Task: estimate the HSE06+SOC result for hole-type charge carriers in La₂Pt₂O₇ (Fd3̄m) (remark: The holes are so heavy that they may hop rather than move in bands, which the calculation assumes).
Answer: S at carrier concentration 1e+18 cm⁻³ and T = 900 K 875 μV K⁻¹, S at carrier concentration 1e+19 cm⁻³ and T = 900 K 676 μV K⁻¹, S at carrier concentration 1e+20 cm⁻³ and T = 900 K 478 μV K⁻¹ and S at carrier concentration 1e+21 cm⁻³ and T = 900 K 278 μV K⁻¹

Task: estimate the r²SCAN+SOC result for n-type carriers in Ga₂Se₅ (I4/m).
Answer: S at carrier concentration 1e+18 cm⁻³ and T = 900 K -716 μV K⁻¹, S at carrier concentration 1e+19 cm⁻³ and T = 900 K -518 μV K⁻¹, S at carrier concentration 1e+20 cm⁻³ and T = 900 K -323 μV K⁻¹ and S at carrier concentration 1e+21 cm⁻³ and T = 900 K -142 μV K⁻¹